GdLu7O12 (space group I212121) by r2SCAN shifted to the HSE06 gap => refractive index at 589 nm (along a) 1.97, refractive index at 589 nm (along b) 1.96, refractive index at 589 nm (along c) 1.97
SrCaPCl (space group P3m1) by r2SCAN+rVV10 shifted to the HSE06 gap => refractive index at 589 nm (across c) 2.36, refractive index at 589 nm (along c) 2.24
Mg₂TlNaF₆ (space group P4/mmm, #123) by r2SCAN shifted to the HSE06 gap => refractive index at 589 nm (across c) 1.62, refractive index at 589 nm (along c) 1.60
YbFr₂Cl₄ (space group I4/mmm, #139) by r2SCAN+rVV10 shifted to the HSE06 gap => refractive index at 589 nm (across c) 1.71, refractive index at 589 nm (along c) 1.70
In₂CdPbCl₆ (space group P4mm, #99) by r2SCAN shifted to the HSE06 gap+SOC => refractive index at 589 nm (across c) 2.08, refractive index at 589 nm (along c) 2.13
PuHo₂Cs₂S₆ (space group C2/m, #12) by r2SCAN+rVV10 shifted to the HSE06 gap => refractive index at 589 nm (nearly perpendicular to the ab plane) 2.10, refractive index at 589 nm (at 32° from a) 2.32, refractive index at 589 nm (at 33° from b) 2.38
K₂Te₂O₅ (space group P2₁/c, #14) by r2SCAN shifted to the HSE06 gap => refractive index at 589 nm (at 23° from a) 1.88, refractive index at 589 nm (along b) 1.91, refractive index at 589 nm (at 27° from c) 1.97
Co₃BaO₆ (space group C2/m, #12) by r2SCAN+U shifted to the HSE06 gap => refractive index at 589 nm (perpendicular to the ab plane) 2.22, refractive index at 589 nm (along b) 2.57, refractive index at 589 nm (along a) 2.60
CuP4S3Br (space group P-1) by r2SCAN+rVV10 shifted to the HSE06 gap => refractive index at 589 nm (at 25° from a) 2.47, refractive index at 589 nm (at 60° from b) 2.50, refractive index at 589 nm (at 38° from b) 2.73
Bi₃Al₂Rb₃ (space group Cmcm, #63) by r2SCAN shifted to the HSE06 gap+SOC => refractive index at 589 nm (along a) 3.40, refractive index at 589 nm (along b) 3.13, refractive index at 589 nm (along c) 3.37
MgAgRb₂Cl₅ (space group Cmc2₁, #36) by r2SCAN+rVV10 shifted to the HSE06 gap => refractive index at 589 nm (along a) 1.71, refractive index at 589 nm (along b) 1.70, refractive index at 589 nm (along c) 1.71
NbBi₂AgO₆ (space group P2₁/c, #14) by r2SCAN shifted to the HSE06 gap => refractive index at 589 nm (at 24° from a) 2.46, refractive index at 589 nm (along b) 2.51, refractive index at 589 nm (at 53° from c) 2.59
HfCu₂S₃ (space group C2/m, #12) by r2SCAN shifted to the HSE06 gap => refractive index at 589 nm (at 36° from a) 3.16, refractive index at 589 nm (along b) 3.30, refractive index at 589 nm (at 41° from c) 3.47
Hf₂La₂O₅Te₂ (space group I4/mmm, #139) by r2SCAN shifted to the HSE06 gap+SOC => refractive index at 589 nm (across c) 2.76, refractive index at 589 nm (along c) 2.63
CaFr₂Br₄ (space group I4/mmm, #139) by r2SCAN+rVV10 shifted to the HSE06 gap => refractive index at 589 nm (across c) 1.73, refractive index at 589 nm (along c) 1.74
K4NaCuO2S (space group P4/mmm) by r2SCAN+rVV10 shifted to the HSE06 gap => refractive index at 589 nm (across c) 1.78, refractive index at 589 nm (along c) 1.81
AuPtCl₄ (space group P1̄, #2) by r2SCAN+rVV10 shifted to the HSE06 gap => refractive index at 589 nm (at 12° from c) 1.14, refractive index at 589 nm (nearly perpendicular to the bc plane) 1.91, refractive index at 589 nm (at 7° from b) 2.29
NbKOBr₄ (space group C2, #5) by r2SCAN+rVV10 shifted to the HSE06 gap => refractive index at 589 nm (along b) 2.04, refractive index at 589 nm (nearly perpendicular to the ab plane) 2.35, refractive index at 589 nm (at 5° from a) 2.42
C₅H₆N₄ (space group P1̄, #2) by r2SCAN+rVV10 shifted to the HSE06 gap => refractive index at 589 nm (at 20° from b) 1.55, refractive index at 589 nm (at 44° from c) 1.94, refractive index at 589 nm (at 51° from c) 2.00
Mn₃O₂F₄ (space group Pmn2₁, #31) by r2SCAN+U shifted to the HSE06 gap => refractive index at 589 nm (along a) 2.03, refractive index at 589 nm (along b) 2.00, refractive index at 589 nm (along c) 3.15
TcAgF₅ (space group C2/c, #15) by r2SCAN shifted to the HSE06 gap => refractive index at 589 nm (at 7° from c) 1.66, refractive index at 589 nm (along b) 1.76, refractive index at 589 nm (nearly perpendicular to the bc plane) 1.79
SnZnO₃ (space group R3̄c, #167) by r2SCAN shifted to the HSE06 gap => refractive index at 589 nm (across c) 2.03, refractive index at 589 nm (along c) 1.99
K2NiF4-type Ca₂GeO₄ by r2SCAN shifted to the HSE06 gap => refractive index at 589 nm (across c) 1.87, refractive index at 589 nm (along c) 1.90
CuBa₂Si₂O₇ (space group P4̄2₁m, #113) by r2SCAN shifted to the HSE06 gap => refractive index at 589 nm (across c) 1.72, refractive index at 589 nm (along c) 1.67
K₂Mg(H₂P₂O₇)₂·2H₂O (space group P1̄, #2) by r2SCAN shifted to the HSE06 gap => refractive index at 589 nm (at 46° from a) 1.49, refractive index at 589 nm (at 50° from b) 1.51, refractive index at 589 nm (at 25° from c) 1.54
V₂ZnO₄ (space group P1, #1) by r2SCAN+U shifted to the HSE06 gap => refractive index at 589 nm (at 45° from c) 2.23, refractive index at 589 nm (at 54° from a) 2.25, refractive index at 589 nm (at 37° from a) 2.34
HgAsF₆Br (space group P1, #1) by r2SCAN+rVV10 shifted to the HSE06 gap => refractive index at 589 nm (at 29° from b) 1.60, refractive index at 589 nm (at 24° from c) 1.68, refractive index at 589 nm (along a) 2.15
Ag2CuBr2Cl (space group Cmc21) by r2SCAN+rVV10 shifted to the HSE06 gap => refractive index at 589 nm (along a) 2.50, refractive index at 589 nm (along b) 2.39, refractive index at 589 nm (along c) 2.21
AsTeAt (space group P3m1, #156) by r2SCAN+rVV10 shifted to the HSE06 gap => refractive index at 589 nm (across c) 5.21, refractive index at 589 nm (along c) 5.52
Pu₃TeBr₇ (space group P3m1, #156) by r2SCAN+rVV10 shifted to the HSE06 gap => refractive index at 589 nm (across c) 2.14, refractive index at 589 nm (along c) 1.92
CoS₂O₈ (space group P1, #1) by r2SCAN+U shifted to the HSE06 gap => refractive index at 589 nm (at 18° from c) 1.84, refractive index at 589 nm (at 40° from a) 1.96, refractive index at 589 nm (at 41° from b) 2.27
PdAl2Cl8 (space group P21/c) by r2SCAN+rVV10 shifted to the HSE06 gap => refractive index at 589 nm (at 36° from c) 1.70, refractive index at 589 nm (along b) 1.82, refractive index at 589 nm (at 42° from a) 1.83